| Compound | Space group | lab value | Method | Result |
|---|---|---|---|---|
| rubidium lead trichloride (RbPbCl3) | No. 148 | - | r2SCAN shifted to the HSE06 gap + SOC | refractive index for 589 nm light polarised normal to the c axis 1.85; n_c(589 nm) 1.83 |
| bismuth trioxide (Bi2O3) | No. 60 | Bi2O3 (P21/c): refractive index = 2.45 (at 589 nm); Bi2O3 (monoclinic, P21/c): refractive index = 2.45 (at 589 nm, only one index listed) | r2SCAN shifted to the HSE06 gap | n (E ∥ a, λ = 589 nm) 2.47; index of refraction for b-polarized light (589 nm) 2.31; n_c(589 nm) 2.45 |
| dicalcium manganate (Ca2MnO4) | No. 64 | - | r2SCAN+U shifted to the HSE06 gap | n (E ∥ a, λ = 589 nm) 2.31; index of refraction for b-polarized light (589 nm) 2.34; n_c(589 nm) 2.34 |
| C24H20AsI | I-4 | - | r2SCAN+rVV10 shifted to the HSE06 gap | refractive index for 589 nm light polarised normal to the c axis 1.98; n_c(589 nm) 1.88 |
| Sr3CuTa2O9 | C2/m | - | r2SCAN shifted to the HSE06 gap | refractive index at 589 nm at 25° to the c axis 1.96; index of refraction for b-polarized light (589 nm) 1.96; refractive index at 589 nm in a direction 27° from the a axis 1.98 |
| K2ErIO6 | No. 166 | - | r2SCAN shifted to the HSE06 gap | refractive index for 589 nm light polarised normal to the c axis 1.75; n_c(589 nm) 1.79 |
| LaGaSe2 | Cm | - | r2SCAN+rVV10 shifted to the HSE06 gap | refractive index n for 589 nm light polarised normal to (001) 4.06; index of refraction for b-polarized light (589 nm) 4.44; n (E ∥ a, λ = 589 nm) 4.45 |
| Dy2HfS5 (dysprosium hafnium sulfide) | No. 62 | - | r2SCAN shifted to the HSE06 gap | n (E ∥ a, λ = 589 nm) 2.97; index of refraction for b-polarized light (589 nm) 3.03; n_c(589 nm) 2.97 |
| Tl2Ag2HgF6 | C2/m | - | r2SCAN shifted to the HSE06 gap | index of refraction for b-polarized light (589 nm) 1.95; refractive index at 589 nm at 50° to the c axis 1.99; refractive index at 589 nm in a direction 23° from the a axis 2.19 |
| KInGa2Cl8 (potassium indium gallium chloride) | No. 164 | - | r2SCAN+rVV10 shifted to the HSE06 gap | refractive index for 589 nm light polarised normal to the c axis 1.65; n_c(589 nm) 1.68 |
| Y4Ti3O12 (yttrium titanium oxide) | No. 2 | - | r2SCAN shifted to the HSE06 gap | refractive index at 589 nm in a direction 46° from the b axis 2.03; refractive index at 589 nm in a direction 17° from the a axis 2.12; refractive index at 589 nm at 33° to the c axis 2.13 |
| K3ErY2Se6 | C2/m | - | r2SCAN+rVV10 shifted to the HSE06 gap | refractive index n for 589 nm light polarised normal to (001) 2.29; n (E ∥ a, λ = 589 nm) 2.45; index of refraction for b-polarized light (589 nm) 2.45 |
| Pb5I2F8 | No. 160 | - | r2SCAN shifted to the HSE06 gap + SOC | refractive index for 589 nm light polarised normal to the c axis 2.24; n_c(589 nm) 2.36 |
| CrV5(PO4)6 | No. 1 | - | r2SCAN+U shifted to the HSE06 gap | refractive index at 589 nm in a direction 59° from the a axis 1.09; refractive index at 589 nm in a direction 57° from the b axis 1.77; refractive index at 589 nm in a direction 32° from the a axis 1.85 |
| TlCoFeF6 (thallium cobalt iron fluoride) | No. 2 | - | r2SCAN+U shifted to the HSE06 gap | refractive index at 589 nm in a direction 52° from the b axis 1.65; refractive index at 589 nm in a direction 12° from the a axis 1.67; refractive index at 589 nm at 49° to the c axis 1.67 |
| CaU(PO4)2 | No. 62 | - | r2SCAN+U shifted to the HSE06 gap | n (E ∥ a, λ = 589 nm) 1.75; index of refraction for b-polarized light (589 nm) 1.77; n_c(589 nm) 1.83 |
| KNa2AuO2 (potassium sodium gold oxide) | No. 58 | - | r2SCAN shifted to the HSE06 gap | n (E ∥ a, λ = 589 nm) 1.94; index of refraction for b-polarized light (589 nm) 1.97; n_c(589 nm) 1.87 |
| WO2(TeO3) | No. 9 | - | r2SCAN shifted to the HSE06 gap | index of refraction for b-polarized light (589 nm) 2.18; refractive index at 589 nm at 10° to the c axis 2.31; refractive index (589 nm, nearly ⊥ bc plane) 2.46 |
| Ag3TaF8 (silver tantalum fluoride) | No. 15 | - | r2SCAN shifted to the HSE06 gap | index of refraction for b-polarized light (589 nm) 1.69; refractive index at 589 nm at 56° to the c axis 1.70; refractive index at 589 nm in a direction 29° from the a axis 1.71 |
| Cs2Ga6Ge3Te14 | P-3m1 | - | r2SCAN+rVV10 shifted to the HSE06 gap | refractive index for 589 nm light polarised normal to the c axis 3.45; n_c(589 nm) 3.29 |
| ZrS2I2 | No. 2 | - | r2SCAN+rVV10 shifted to the HSE06 gap | refractive index at 589 nm at 31° to the c axis 2.61; refractive index at 589 nm in a direction 55° from the b axis 2.77; refractive index at 589 nm in a direction 28° from the a axis 2.82 |
| YbSiN2 | P21/c | - | r2SCAN shifted to the HSE06 gap | index of refraction for b-polarized light (589 nm) 2.48; refractive index at 589 nm at 12° to the c axis 2.48; refractive index at 589 nm in a direction 33° from the a axis 2.54 |
| K3Tb2ScS6 (potassium terbium scandium sulfide) | No. 12 | - | r2SCAN+rVV10 shifted to the HSE06 gap | refractive index n for 589 nm light polarised normal to (001) 2.21; index of refraction for b-polarized light (589 nm) 2.36; n (E ∥ a, λ = 589 nm) 2.36 |
| C12H16Cl4CuN2 | No. 15 | - | r2SCAN+rVV10 shifted to the HSE06 gap | refractive index at 589 nm at 14° to the c axis 1.62; index of refraction for b-polarized light (589 nm) 1.77; refractive index at 589 nm in a direction 49° from the a axis 1.84 |
| RbBaInP2 (rubidium barium indium phosphide) | No. 12 | - | r2SCAN+rVV10 shifted to the HSE06 gap | n (E ∥ a, λ = 589 nm) 3.06; index of refraction for b-polarized light (589 nm) 3.13; refractive index n for 589 nm light polarised normal to (001) 3.36 |
| Na2LiIrH6 | P-3m1 | - | r2SCAN shifted to the HSE06 gap | refractive index for 589 nm light polarised normal to the c axis 1.78; n_c(589 nm) 1.83 |
| RbK2ScV2O8 | No. 164 | - | r2SCAN shifted to the HSE06 gap | refractive index for 589 nm light polarised normal to the c axis 1.90; n_c(589 nm) 1.96 |
| KBaAmO4 (potassium barium americium oxide) | No. 107 | - | r2SCAN shifted to the HSE06 gap | refractive index for 589 nm light polarised normal to the c axis 2.02; n_c(589 nm) 2.13 |
| FrAgPaS3 (francium silver protactinium sulfide) | No. 63 | - | r2SCAN+rVV10 shifted to the HSE06 gap | n (E ∥ a, λ = 589 nm) 2.34; index of refraction for b-polarized light (589 nm) 2.15; n_c(589 nm) 2.35 |
| KTlBeF6 (potassium thallium beryllium fluoride) | No. 11 | - | r2SCAN shifted to the HSE06 gap | refractive index at 589 nm in a direction 53° from the a axis 1.54; refractive index at 589 nm at 30° to the c axis 1.55; index of refraction for b-polarized light (589 nm) 1.57 |
| K3Ce2ScS6 (potassium cerium scandium sulfide) | No. 12 | - | r2SCAN+rVV10 shifted to the HSE06 gap | refractive index n for 589 nm light polarised normal to (001) 2.01; index of refraction for b-polarized light (589 nm) 2.15; n (E ∥ a, λ = 589 nm) 2.15 |
| CsPb2MnCl8 (cesium lead manganese chloride) | No. 2 | - | r2SCAN+U+rVV10 shifted to the HSE06 gap | refractive index at 589 nm at 24° to the c axis 1.94; refractive index at 589 nm in a direction 45° from the b axis 2.06; n (E ∥ a, λ = 589 nm) 2.11 |